Simulation summary

Compound	Symmetry	Functional	Energy above the hull (EAH) [meV per atom]	E_coh per atom [eV atom⁻¹]	DOS(EF) [per eV per atom]	γ_band [mJ/(mol K²)]	Volumetric mass density [g cm⁻³]	Heat of formation with spin-orbit effects included [eV atom⁻¹]
TaVGaC	P-6m2	DFT (r2SCAN)	21	6.33	0.37	3.48	9.96	-0.563
intermetallic La3Cu2Sn2	Immm	DFT (r2SCAN)	58	4.33	0.57	9.45	6.71	-0.607